NpOS in P4/nmm by r2SCAN meta-GGA -> Np 6d electron count per atom (filled states) 1.6, DOS-weighted average of E − EF over occupied Np 6d states -4.21 eV, Np 5f electron count per atom (filled states) 3.8, DOS-weighted average of E − EF over occupied Np 5f states -1.28 eV, O 2p electron count per atom (filled states) 4.6, DOS-weighted average of E − EF over occupied O 2p states -4.65 eV
SrCu2O2 in I41/amd, tellurium substitutional on copper (Te_Cu), 1 out of 12 by DFT (PBEsol) -> substitutional energy 0.7 eV
Na2Pd(SeO4)2 in P-1 by r2SCAN meta-GGA -> valence-band separation Ev1 − Ev2 0.06 eV
CsLi2SeCl in I4mm by LAK -> me* 0.43 m0
PdCu3N in Pm-3m by MS1 -> DOS within ~0.4 eV of EF 0.131 states/eV per atom
RbTiP2O7 in P21/c by r2SCAN+U -> band gap pressure coefficient -6.2 meV/GPa, theoretical dE_g/d ln V 0.34 eV, theoretical direct band gap deformation potential ∂Eg,dir/∂ln V 0.34 eV, logarithmic volume derivative of the magnetic moment 0.04, bulk modulus −V(∂P/∂V) 54.0 GPa
MnRhPtAl in F-43m by MS0 -> DOS within ~0.2 eV of EF 0.301 states/eV per atom, Fermi-surface average of vF 6.111 10⁵ m/s, spin polarization near the Fermi level 39.15 %, max. atomic spin moment ms 3.937 Bohr magnetons
Ti2MoZr6N3 in C2/m, uniaxial strain ε = -3% along [010] by r2SCAN meta-GGA (remark: without LO-TO splitting) -> highest Γ-point phonon frequency 665 1/cm
ScNi4Sb in F-43m by r2SCAN meta-GGA -> Re(ε) at 633 nm 7.5, ε2 at 633 nm 35
TaPt6Al in P4/mmm by r2SCAN meta-GGA -> single-crystal elastic constant C11 370 GPa, single-crystal elastic constant C12 210 GPa, single-crystal elastic constant C13 206 GPa, single-crystal elastic constant C33 364 GPa, single-crystal elastic constant C44 126 GPa, single-crystal elastic constant C66 131 GPa
NH4FrF2 in Pnma by r2SCAN meta-GGA -> formation energy relative to the convex hull 0.0 meV per atom, crystallographic density Dx 4.36 g/cm³, ΔEf with SOC -1.399 eV/atom
TaV2Se6 in P-31m by r2SCAN+rVV10 -> cell volume per atom 22 Å3/atom
Pb3MoO6 in C2/c by r2SCAN+rVV10 -> shear modulus 13 GPa, Young's modulus 34 GPa
elpasolite Cs2AgBiCl6 by DFT (PBEsol) -> enthalpy of formation -1.4 eV/atom
Cr4Zn2CN in P-3m1 by r2SCAN meta-GGA -> single-crystal elastic constant C11 284 GPa, single-crystal elastic constant C12 55.3 GPa, single-crystal elastic constant C13 70.9 GPa, single-crystal elastic constant C33 266 GPa, single-crystal elastic constant C44 96.6 GPa, single-crystal elastic constant C14 -2.3 GPa
SrSi on Si(001), with segregated Sn by r2SCAN meta-GGA -> specific interface energy γi 0.42 J m⁻²
Ti3NbN4 in Pm-3m by r2SCAN meta-GGA -> average on-site force constant of Ti 155 N/m, average on-site force constant of Nb 217 N/m, average on-site force constant of N 227 N/m
SrAgScTe3 in C2/m by r2SCAN+rVV10 -> valence-band separation Ev1 − Ev2 0.22 eV
LiGa2Al4SnAs7 in R3m, temperature: 300 by HSE06 hybrid DFT -> directionally averaged lattice thermal conductivity κL of the isotopically pure crystal at room temperature from the HSE06 phonon BTE 15.16 W/mK, four-phonon scattering fraction for heat-carrying phonons at room temperature (BTE, HSE06) 11.6 %, cutoff MFP giving half of the total lattice thermal conductivity at room temperature by the BTE with the HSE06 hybrid functional 88.3 nm
Y4Zn3Ga in R-3m by r2SCAN meta-GGA -> enthalpy of formation -0.5 eV/atom
amorphous SiC (atomic ratio Si:C = 38:62, mass density 2.324 g cm⁻³) by r2SCAN+rVV10 (remark: a learned potential made the glass; this method failed its lab check; its conductivities tend to be low) -> harmonic Allen-Feldman heat conductivity at room temperature 1.05 W/mK, thermal diffusivity a (T = 300 K) 0.577 mm²/s
Ti4Co3IrP4 in P-43m by HSE06 hybrid DFT -> theoretical E_gap 1.6 eV
USbSe4 in C2/m by r2SCAN+rVV10 -> total magnetic moment per atom 0.0 μB/atom
WPt2 in I4/mmm, at the lattice parameters of TaPt2 by DFT (PBEsol) (remark: without LO-TO splitting) -> highest Γ-point phonon frequency 159 1/cm